Simulation summary

Q: What does r2SCAN give for Zr3AlN in Cmcm, no. 63?
A: The conventional cell volume is 349.8 Å³ and the number of atoms in the cell is 20.

Task: estimate the PET-MAD-S 1.6 (machine-learned potential) result for BeAg2I4 in I-42m, no. 121.
Answer: conventional cell volume 494.6 Å³ and number of atoms in the cell 14

Task: estimate the r2SCAN result for Ba5Zn5Tl in P-6m2.
Answer: conventional cell volume 350.5 Å³, number of formula units Z 1 and volume per atom 31.86 Å³

Task: estimate the PET-MAD-S 1.6 (machine-learned potential) result for K3RbF8 in Immm, no. 71.
Answer: conventional cell volume 410.2 Å³, number of formula units Z 2 and volume per atom 17.09 Å³

Q: What does PBEsol give for Fe8Co4NiPd3 in Pmm2, no. 25?
A: The conventional cell volume is 187.5 Å³, the number of formula units Z is 1 and the volume per atom is 11.72 Å³.

Task: estimate the r2SCAN result for Mg2NiGa3 in Cmcm, no. 63.
Answer: conventional cell volume 380.6 Å³ and number of formula units Z 4

Q: What does rev-vdW-DF2 give for LaLuS3 in Cmcm?
A: The conventional cell volume (20 atoms) is 466.5 Å³.

Task: estimate the PBEsol result for HScO2 in Pa-3, no. 205.
Answer: conventional cell volume 139.1 Å³, number of formula units Z 4 and volume per atom 8.692 Å³

Task: estimate the r2SCAN result for Ti3Cu4Si6 in I4/mmm, no. 139.
Answer: conventional cell volume (26 atoms) 349.7 Å³ and volume per atom 13.45 Å³

Task: estimate the AM05 result for Sc2NiSb in Amm2, no. 38.
Answer: conventional cell volume (8 atoms) 156.3 Å³

Task: estimate the r2SCAN+rVV10 result for FrCu7 in C2/m, no. 12.
Answer: conventional cell volume (64 atoms) 1485 Å³

Q: What does PET-OMat-S+D3(BJ) (machine-learned potential) give for BaAg2SiSe4 in I-42m, no. 121?
A: The conventional cell volume is 408.8 Å³ and the number of formula units Z is 2.

Task: estimate the PBE+D3(BJ) result for Sn3GeSe8 in P2/m.
Answer: conventional cell volume (12 atoms) 295.7 Å³

Task: estimate the PBEsol result for La2ScAlO6 in P4/mmm, no. 123.
Answer: conventional cell volume (Z = 1) 119.2 Å³

Task: estimate the HSE06 result for MgFeRh4Al2 in P4/mmm, no. 123.
Answer: conventional cell volume 107.7 Å³ and number of formula units Z 1

Q: What does r2SCAN give for MgTi4GaC2 in P-6m2, no. 187?
A: The conventional cell volume (8 atoms) is 116.2 Å³.

Q: What does rVV10 give for Sn3Te4 in R-3m, no. 166?
A: The conventional cell volume (hexagonal axes, Z = 3) is 717.0 Å³ and the volume per atom is 34.14 Å³.

Q: What does PBEsol give for YSc2Rh3Ni3In3 in Imm2, no. 44?
A: The conventional cell volume (24 atoms) is 386.4 Å³.

Q: What does PBEsol+D3(BJ) give for simple cubic tin?
A: The conventional cell volume (1 atom) is 26.74 Å³.

Task: estimate the r2SCAN+rVV10 result for CsPuBr2Cl6 in P-1, no. 2.
Answer: conventional cell volume (10 atoms) 310.8 Å³

Q: What does r2SCAN give for AgLi2PSe4 in I-42m?
A: The conventional cell volume (16 atoms) is 370.7 Å³.

Q: What does PBEsol give for BaAg2TiSe4 in I222, no. 23?
A: The conventional cell volume is 414.3 Å³ and the number of formula units Z is 2.

Q: What does r2SCAN give for HfRh2Sn2 in I4/mmm, no. 139?
A: The conventional cell volume (Z = 2) is 196.9 Å³.

Q: What does r2SCAN+SOC give for As2Te2Se in Immm, no. 71?
A: The conventional cell volume is 266.7 Å³, the number of formula units Z is 2 and the volume per atom is 26.67 Å³.

Q: What does r2SCAN give for double perovskite Ca2AlTaO6?
A: The conventional cell volume is 221.2 Å³ and the number of formula units Z is 2.

Task: estimate the HSE06 result for CsTlHfO3 in P2_1/m, no. 11.
Answer: conventional cell volume (12 atoms) 288.5 Å³

Task: estimate the optB86b-vdW result for Y3AuNiCuAl3 in P-6, no. 174.
Answer: conventional cell volume 172.9 Å³ and number of formula units Z 1

Task: estimate the HSE06+D3 result for MgSn3O4 in C2/m, no. 12.
Answer: conventional cell volume 554.4 Å³ and number of formula units Z 4

Task: estimate the PBEsol result for LaPd4In2 in I4/mmm, no. 139.
Answer: conventional cell volume (14 atoms) 262.4 Å³ and volume per atom 18.74 Å³

Task: estimate the PBEsol result for In2Al2As3Sb in Cm, no. 8.
Answer: conventional cell volume 427.5 Å³, number of formula units Z 2 and volume per atom 26.72 Å³

Q: What does PET-MAD-S 1.6 (machine-learned potential) give for α′-Ag3In in Pm-3m?
A: The conventional cell volume (Z = 1) is 73.78 Å³.

Task: estimate the r2SCAN result for Hf2TiVO8 in Imm2, no. 44.
Answer: conventional cell volume 270.6 Å³ and number of atoms in the cell 24